Computed values

Y3C5 (space group P4/mmm) by r²SCAN => unscreened plasma energy of free electrons 2.75 eV, least unscreened plasma energy over polarisations 1.60 eV, lowest plasmon 2.78 eV, width of clear window above plasmon 0.00 eV, sunlight absorbed by an opaque piece 57 %, daylight through a 10 nm film 56 %
Au5Ga (space group Cmmm, No. 65) by r²SCAN => unscreened plasma energy of free electrons 6.85 eV, least unscreened plasma energy over polarisations 6.25 eV, plasmonic quality −ε1/ε2 at 633 nm 1.2, sunlight absorbed by an opaque piece 26 %, daylight through a 10 nm film 35 %, width of hyperbolic range 0.00 eV
Ni2InTe3 (space group P-3m1, No. 164) by r2SCAN+rVV10 => unscreened plasma energy of free electrons 3.58 eV, least unscreened plasma energy over polarisations 2.78 eV, lowest plasmon 16.54 eV, plasmonic quality −ε1/ε2 at 633 nm 0.29, sunlight absorbed by an opaque piece 40 %, daylight through a 10 nm film 25 %
Ag3AuZn3 (space group Cmmm, No. 65) by r²SCAN => unscreened plasma energy of free electrons 6.42 eV, least unscreened plasma energy over polarisations 5.73 eV, lowest plasmon 8.02 eV, plasmonic quality −ε1/ε2 at 633 nm 1.7, sunlight absorbed by an opaque piece 17 %, daylight through a 10 nm film 26 %